{"compound": "Hg2Cd5Te7", "space_group": "R3m", "system": "-1.5% biaxial strain in the (0001) plane", "method": "DFT-r2SCAN", "E_strained − E_unstrained [meV/atom]": 3.946, "avg. in-plane stress (+ = tension) [GPa]": -1.119}
{"compound": "PbGeTe2", "space_group": "Pm", "system": "temperature: 300", "method": "DFT-HSE06", "κ_L,c (300 K, BTE, HSE06) [W m⁻¹ K⁻¹]": 1.06}